Computed values

[r2SCAN+rVV10] C₂H₄N₆O₄ [No. 2]: average QTAIM atomic volume of C = 7.2 Å3, average QTAIM atomic volume of H = 2.8 Å3, average QTAIM atomic volume of O = 15.7 Å3, average QTAIM atomic volume of N = 11.3 Å3